Calculated properties

r2SCAN+rVV10 gives Pm-3n Mo3Ga(100) on R-3c Al2O3(01-12) a shortest interatomic distance across the interface of 2.15 Å and an interfacial dipole of 0.64 eV.
r2SCAN+rVV10 predicts that MgB7 (001) covered by MoSi2 (110) has a shortest interatomic distance across the interface of 2.04 Å and an interfacial dipole of 0.22 eV.
r2SCAN+rVV10 gives MgTi2O5 (001) covered by TiSi2 (111) [Fddd] a shortest interatomic distance across the interface of 1.68 Å and an interfacial dipole of 0.50 eV.
r2SCAN+rVV10 predicts that InN (11-20) covered by MgGeAs2 (001) has a shortest interatomic distance across the interface of 1.96 Å.
r2SCAN+rVV10 predicts that GaAs (100) covered by AlAs (100), coincidence cell 2 has a shortest interatomic distance across the interface of 2.44 Å and an interfacial dipole of 0.07 eV.
r2SCAN+rVV10 predicts that Cmcm SrSn(010) on P-31m SrSb2O6(10-11) has a shortest interatomic distance across the interface of 2.07 Å and an interfacial dipole of -2.55 eV.
r2SCAN+rVV10 gives Cu2CdGeTe4 (110) covered by Ti5Te4 (110) a shortest interatomic distance across the interface of 2.59 Å and an interfacial dipole of -0.816 eV.
r2SCAN+rVV10 gives SrMg2Sb2 (0001) covered by TiAl (101), coincidence cell 2 a shortest interatomic distance across the interface of 2.74 Å and an interfacial dipole of 1.26 eV.